Simulation summary

Task: estimate the HSE06 result for the F_O defect in B-niobium pentoxide (frac. coords [0.11, 0.45, 0.97], Wyckoff symbol 8f) (remark: further charges may be stable).
Answer: ZPL energy for hole capture by the 0 charge state 3.65 eV, Franck–Condon shift for hole capture at charge 0 0.83 eV, ⟨ħω⟩ (h⁺ capture, initial q = 0) 90 meV, S (Huang–Rhys, lower bound) for h⁺ capture at q = 0 9.2, classical hole capture barrier (q = 0) 2.42 eV and PL peak position for radiative hole capture by the 0 charge state 2.83 eV

Q: What does r2SCAN with HSE06 band edges give for the La_Ca defect in Ca₄P₆O₁₉ (#2) (atomic position 2i: 0.19, 0.01, 0.63)?
A: The ZPL energy for hole capture by the -3 charge state is 5.18 eV, the Franck–Condon shift for hole capture at charge -3 is 2.24 eV, the ⟨ħω⟩ (h⁺ capture, initial q = -3) is 64 meV, the S (Huang–Rhys, lower bound) for h⁺ capture at q = -3 is 35.2, the classical hole capture barrier (q = -3) is 0.96 eV and the PL peak position for radiative hole capture by the -3 charge state is 2.94 eV.

Task: estimate the r2SCAN+rVV10 with HSE06 band edges result for the Sb_Ge defect in Rb₂GeS₃ (#12).
Answer: zero-phonon energy for electron capture at a centre of charge +1 1.75 eV, Franck-Condon shift dFC for capture of an electron by a center of charge +1 0.94 eV, average phonon energy for electron capture in charge state +1 34 meV, lower bound on the HR factor for electron capture at charge +1 28.0, classical NMP barrier (e⁻ capture, initial charge state +1) 0.18 eV and emission peak energy for radiative electron capture in charge state +1 0.81 eV

Task: estimate the r2SCAN with HSE06 band edges result for the Pr_Sr defect in tetragonal strontium magnesium molybdate (remark: further charges may be stable; Its formation energy is below zero at every Fermi level, so either the crystal takes up this defect in bulk, or a competing phase that would limit it isn't listed).
Answer: ZPL energy for hole capture by the 0 charge state 2.94 eV, Franck–Condon shift for hole capture at charge 0 0.81 eV, ⟨ħω⟩ (h⁺ capture, initial q = 0) 75 meV, S (Huang–Rhys, lower bound) for h⁺ capture at q = 0 10.7, classical hole capture barrier (q = 0) 1.41 eV and PL peak position for radiative hole capture by the 0 charge state 2.13 eV

Task: estimate the r2SCAN+rVV10 with HSE06 band edges result for the Cr_Li defect in LiCaYBr₆ (#163).
Answer: ZPL energy for hole capture by the 0 charge state 3.16 eV, Franck–Condon shift for hole capture at charge 0 0.78 eV, ⟨ħω⟩ (h⁺ capture, initial q = 0) 19 meV, S (Huang–Rhys, lower bound) for h⁺ capture at q = 0 40.2, classical hole capture barrier (q = 0) 1.82 eV and PL peak position for radiative hole capture by the 0 charge state 2.38 eV

Task: estimate the DD-RSH-CAM result for the Te_Hg defect in HgCd₇Te₈ (#216) (remark: further charges may be stable).
Answer: zero-phonon energy for electron capture at a centre of charge +1 1.11 eV, Franck-Condon shift dFC for capture of an electron by a center of charge +1 0.39 eV, average phonon energy for electron capture in charge state +1 15 meV, lower bound on the HR factor for electron capture at charge +1 26.5, classical NMP barrier (e⁻ capture, initial charge state +1) 0.33 eV and emission peak energy for radiative electron capture in charge state +1 0.72 eV

Q: What does r2SCAN+rVV10 with HSE06 band edges give for the Sb_Se defect in YSbSe₃ (#11) (Wyck. 2e, frac. coords [0.42, 0.25, 0.34])?
A: The zero-phonon energy for electron capture at a centre of charge 0 is 0.90 eV, the Franck-Condon shift dFC for capture of an electron by a center of charge 0 is 0.22 eV, the average phonon energy for electron capture in charge state 0 is 18 meV, the lower bound on the HR factor for electron capture at charge 0 is 12.5, the classical NMP barrier (e⁻ capture, initial charge state 0) is 0.52 eV and the emission peak energy for radiative electron capture in charge state 0 is 0.68 eV.

Q: What does r2SCAN with HSE06 band edges give for N vacancy in Zn2VN3 (Cmc21) (site 8b at 0.15 0.18 0.39)?
A: The zero-phonon energy for electron capture at a centre of charge +2 is 1.55 eV, the Franck-Condon shift dFC for capture of an electron by a center of charge +2 is 0.72 eV, the average phonon energy for electron capture in charge state +2 is 30 meV, the lower bound on the HR factor for electron capture at charge +2 is 24.0, the classical NMP barrier (e⁻ capture, initial charge state +2) is 0.24 eV and the emission peak energy for radiative electron capture in charge state +2 is 0.83 eV.

Task: estimate the r2SCAN with HSE06 band edges result for C on O's site in AgTaO3 (R-3c) (remark: further charges may be stable).
Answer: ZPL energy for hole capture by the -2 charge state 2.23 eV, Franck–Condon shift for hole capture at charge -2 0.65 eV, ⟨ħω⟩ (h⁺ capture, initial q = -2) 57 meV, S (Huang–Rhys, lower bound) for h⁺ capture at q = -2 11.4 and PL peak position for radiative hole capture by the -2 charge state 1.58 eV

Q: What does r2SCAN+rVV10 with HSE06 band edges give for Zn vacancy in Mg2HgZnSe4 (I-42m) (remark: further charges may be stable)?
A: The zero-phonon energy for electron capture at a centre of charge -1 is 0.99 eV, the Franck-Condon shift dFC for capture of an electron by a center of charge -1 is 0.50 eV, the average phonon energy for electron capture in charge state -1 is 21 meV, the lower bound on the HR factor for electron capture at charge -1 is 24.0, the classical NMP barrier (e⁻ capture, initial charge state -1) is 0.12 eV and the emission peak energy for radiative electron capture in charge state -1 is 0.49 eV.

Q: What does DD-RSH-CAM give for the Ba_Y defect in cubic yttrium oxide (#206) (Wyckoff position 8a (0, 0, 0)) (remark: further charges may be stable)?
A: The zero-phonon energy for electron capture at a centre of charge 0 is 5.05 eV, the Franck-Condon shift dFC for capture of an electron by a center of charge 0 is 1.36 eV, the average phonon energy for electron capture in charge state 0 is 47 meV, the lower bound on the HR factor for electron capture at charge 0 is 28.6, the classical NMP barrier (e⁻ capture, initial charge state 0) is 2.51 eV and the emission peak energy for radiative electron capture in charge state 0 is 3.69 eV.

Q: What does r2SCAN with HSE06 band edges give for the Al_Zr defect in Pb₃ZrTi₂O₉ (#25) (remark: further charges may be stable)?
A: The zero-phonon energy for electron capture at a centre of charge 0 is 2.93 eV, the Franck-Condon shift dFC for capture of an electron by a center of charge 0 is 1.10 eV, the average phonon energy for electron capture in charge state 0 is 38 meV, the lower bound on the HR factor for electron capture at charge 0 is 29.0, the classical NMP barrier (e⁻ capture, initial charge state 0) is 0.76 eV and the emission peak energy for radiative electron capture in charge state 0 is 1.83 eV.

Task: estimate the r2SCAN with HSE06 band edges result for interstitial S in CuAlS2 (P-4m2) (remark: further charges may be stable).
Answer: ZPL energy for hole capture by the -2 charge state 1.97 eV

Q: What does r2SCAN+rVV10 with HSE06 band edges give for interstitial Se in tetradymite-type Bi2Te2Se (R-3m) (remark: further charges may be stable)?
A: The zero-phonon energy for electron capture at a centre of charge +2 is 0.49 eV and the Franck-Condon shift dFC for capture of an electron by a center of charge +2 is 0.50 eV.

Q: What does r2SCAN with HSE06 band edges give for the V_Si defect in BaZn₂Si₂O₇ (#63)?
A: The zero-phonon energy for electron capture at a centre of charge 0 is 2.64 eV and the classical NMP barrier (e⁻ capture, initial charge state 0) is 0.03 eV.

Task: estimate the r2SCAN with HSE06 band edges result for the Hᵢ defect in brannerite-type zinc metavanadate (#12).
Answer: ZPL energy for hole capture by the 0 charge state 2.44 eV, Franck–Condon shift for hole capture at charge 0 0.66 eV, PL peak position for radiative hole capture by the 0 charge state 1.78 eV and FWHM at room temperature of the luminescence from hole capture by a centre of charge 0 0.58 eV

Task: estimate the r2SCAN with HSE06 band edges result for the V_O defect in Y₆SeO₁₂ (#148) (frac. coords [0.04, 0.18, 0.89], Wyckoff symbol 18f) (remark: further charges may be stable).
Answer: zero-phonon energy for electron capture at a centre of charge +1 2.13 eV, Franck-Condon shift dFC for capture of an electron by a center of charge +1 1.15 eV, average phonon energy for electron capture in charge state +1 64 meV, lower bound on the HR factor for electron capture at charge +1 17.8, classical NMP barrier (e⁻ capture, initial charge state +1) 0.21 eV and emission peak energy for radiative electron capture in charge state +1 0.98 eV

Task: estimate the r2SCAN with HSE06 band edges result for the Cl_O defect in magnesium selenate (#62) (multiplicity 4, Wyckoff letter c, fractional position 0.12, 0.25, 0.79) (remark: further charges may be stable).
Answer: ZPL energy for hole capture by the -1 charge state 2.92 eV, Franck–Condon shift for hole capture at charge -1 0.81 eV, ⟨ħω⟩ (h⁺ capture, initial q = -1) 59 meV, classical hole capture barrier (q = -1) 1.36 eV, PL peak position for radiative hole capture by the -1 charge state 2.11 eV and FWHM at room temperature of the luminescence from hole capture by a centre of charge -1 0.57 eV

Task: estimate the r2SCAN with HSE06 band edges result for S vacancy in Mg3SeS2 (Immm) (remark: further charges may be stable).
Answer: ZPL energy for hole capture by the +1 charge state 1.89 eV, ⟨ħω⟩ (h⁺ capture, initial q = +1) 36 meV and PL peak position for radiative hole capture by the +1 charge state 1.13 eV

Task: estimate the r2SCAN+rVV10 with HSE06 band edges result for the V_Cd defect in Mg₂CdZnSe₄ (#121).
Answer: zero-phonon energy for electron capture at a centre of charge -1 1.09 eV, Franck-Condon shift dFC for capture of an electron by a center of charge -1 0.49 eV, average phonon energy for electron capture in charge state -1 25 meV, lower bound on the HR factor for electron capture at charge -1 19.4, classical NMP barrier (e⁻ capture, initial charge state -1) 0.18 eV and emission peak energy for radiative electron capture in charge state -1 0.60 eV

Task: estimate the r2SCAN with HSE06 band edges result for the Nd_Zn defect in chalcopyrite zinc silicon arsenide.
Answer: ZPL energy for hole capture by the 0 charge state 1.49 eV, Franck–Condon shift for hole capture at charge 0 0.43 eV, ⟨ħω⟩ (h⁺ capture, initial q = 0) 18 meV, classical hole capture barrier (q = 0) 0.64 eV, PL peak position for radiative hole capture by the 0 charge state 1.05 eV and FWHM at room temperature of the luminescence from hole capture by a centre of charge 0 0.36 eV

Q: What does r2SCAN with HSE06 band edges give for Nb on Zr's site in ZrSiO4 (I41/amd)?
A: The ZPL energy for hole capture by the 0 charge state is 3.85 eV, the Franck–Condon shift for hole capture at charge 0 is 0.75 eV, the ⟨ħω⟩ (h⁺ capture, initial q = 0) is 96 meV, the S (Huang–Rhys, lower bound) for h⁺ capture at q = 0 is 7.8, the classical hole capture barrier (q = 0) is 3.20 eV and the PL peak position for radiative hole capture by the 0 charge state is 3.10 eV.

Q: What does r2SCAN with HSE06 band edges give for the N_O defect in Ba₂(BO₃)Br (#164)?
A: The ZPL energy for hole capture by the -1 charge state is 2.71 eV, the Franck–Condon shift for hole capture at charge -1 is 1.06 eV, the ⟨ħω⟩ (h⁺ capture, initial q = -1) is 70 meV, the S (Huang–Rhys, lower bound) for h⁺ capture at q = -1 is 15.1, the classical hole capture barrier (q = -1) is 0.65 eV and the PL peak position for radiative hole capture by the -1 charge state is 1.66 eV.

Q: What does r2SCAN with HSE06 band edges give for C on O's site in scheelite-type CaMoO4 (I41/a) (remark: further charges may be stable)?
A: The zero-phonon energy for electron capture at a centre of charge +4 is 2.53 eV, the Franck-Condon shift dFC for capture of an electron by a center of charge +4 is 0.84 eV, the average phonon energy for electron capture in charge state +4 is 73 meV, the lower bound on the HR factor for electron capture at charge +4 is 11.5, the classical NMP barrier (e⁻ capture, initial charge state +4) is 0.85 eV and the emission peak energy for radiative electron capture in charge state +4 is 1.69 eV.

Task: estimate the r2SCAN with HSE06 band edges result for Ti vacancy in Sr6TiO8 (Fm-3m).
Answer: zero-phonon energy for electron capture at a centre of charge -3 2.57 eV, Franck-Condon shift dFC for capture of an electron by a center of charge -3 0.82 eV, average phonon energy for electron capture in charge state -3 37 meV, lower bound on the HR factor for electron capture at charge -3 22.3, classical NMP barrier (e⁻ capture, initial charge state -3) 0.93 eV and emission peak energy for radiative electron capture in charge state -3 1.75 eV

Q: What does r2SCAN with HSE06 band edges give for In vacancy in Cu2ZnIn2S5 (Cm) (site 2a at 0.8 0 0.82) (remark: further charges may be stable)?
A: The zero-phonon energy for electron capture at a centre of charge -2 is 0.36 eV, the Franck-Condon shift dFC for capture of an electron by a center of charge -2 is 0.20 eV, the average phonon energy for electron capture in charge state -2 is 25 meV, the lower bound on the HR factor for electron capture at charge -2 is 7.9 and the classical NMP barrier (e⁻ capture, initial charge state -2) is 0.03 eV.

Task: estimate the r2SCAN with HSE06 band edges result for the Caᵢ defect in Ca₄NiO₆ (#167) (remark: further charges may be stable).
Answer: ZPL energy for hole capture by the +1 charge state 1.87 eV, Franck–Condon shift for hole capture at charge +1 0.72 eV, ⟨ħω⟩ (h⁺ capture, initial q = +1) 55 meV, S (Huang–Rhys, lower bound) for h⁺ capture at q = +1 13.2, classical hole capture barrier (q = +1) 0.46 eV and PL peak position for radiative hole capture by the +1 charge state 1.15 eV

Q: What does r2SCAN with HSE06 band edges give for the Oᵢ defect in Bi₂Si₃O₉ (#176) (remark: further charges may be stable)?
A: The zero-phonon energy for electron capture at a centre of charge -1 is 2.40 eV, the Franck-Condon shift dFC for capture of an electron by a center of charge -1 is 1.85 eV, the average phonon energy for electron capture in charge state -1 is 73 meV and the classical NMP barrier (e⁻ capture, initial charge state -1) is 0.04 eV.

Task: estimate the r2SCAN+rVV10 with HSE06 band edges result for the Ba_Cs defect in CsCdAsSe₃ (#14).
Answer: zero-phonon energy for electron capture at a centre of charge 0 1.50 eV, Franck-Condon shift dFC for capture of an electron by a center of charge 0 0.76 eV, average phonon energy for electron capture in charge state 0 17 meV, lower bound on the HR factor for electron capture at charge 0 44.0, classical NMP barrier (e⁻ capture, initial charge state 0) 0.19 eV and emission peak energy for radiative electron capture in charge state 0 0.75 eV

Task: estimate the r2SCAN with HSE06 band edges result for the V_Bi defect in alpha-dibismuth trimolybdenum dodecaoxide (Wyck. 4e, frac. coords [0.09, 0.13, 0.42]) (remark: further charges may be stable).
Answer: zero-phonon energy for electron capture at a centre of charge +1 2.48 eV, Franck-Condon shift dFC for capture of an electron by a center of charge +1 1.48 eV, average phonon energy for electron capture in charge state +1 75 meV, classical NMP barrier (e⁻ capture, initial charge state +1) 0.17 eV, emission peak energy for radiative electron capture in charge state +1 1.00 eV and 300 K emission peak width (FWHM) for capture of a CBM electron by the +1 charge state 0.83 eV

Q: What does r2SCAN with HSE06 band edges give for interstitial O in BaTi4O9 (Pmmn) (remark: further charges may be stable)?
A: The zero-phonon energy for electron capture at a centre of charge -1 is 2.34 eV, the Franck-Condon shift dFC for capture of an electron by a center of charge -1 is 1.58 eV, the average phonon energy for electron capture in charge state -1 is 65 meV, the lower bound on the HR factor for electron capture at charge -1 is 24.2 and the classical NMP barrier (e⁻ capture, initial charge state -1) is 0.09 eV.

Q: What does r2SCAN+rVV10 with HSE06 band edges give for the V_S defect in β-germanium disulfide (Wyck. 4e, frac. coords [0.33, 0.03, 0.8])?
A: The ZPL energy for hole capture by the -1 charge state is 2.65 eV, the Franck–Condon shift for hole capture at charge -1 is 0.70 eV, the ⟨ħω⟩ (h⁺ capture, initial q = -1) is 26 meV, the S (Huang–Rhys, lower bound) for h⁺ capture at q = -1 is 26.8, the classical hole capture barrier (q = -1) is 1.35 eV and the PL peak position for radiative hole capture by the -1 charge state is 1.95 eV.